{"compound": "tetragonal Ni5Rh4", "space_group": "I4/mmm, no. 139", "method": "DFT-LDA", "unit-cell volume [Å³]": 208.3, "number of formula units Z": 2, "volume per atom [Å³]": 11.57}
{"compound": "orthorhombic Nb2IrB2", "space_group": "Cmmm, no. 65", "method": "DFT (PBEsol)", "unit-cell volume [Å³]": 117.8, "number of atoms in the cell": 10}